Task: estimate the r²SCAN+rVV10 result for GeSiS3 (P21/c) (at 600 K).
Answer: 100 × F_cubic/F_harmonic at classical thermal displacements 23, Γ_4ph as a percentage of Γ_total for heat-carrying phonons 20 and tunnelling contribution as a percentage of thermal conductivity 19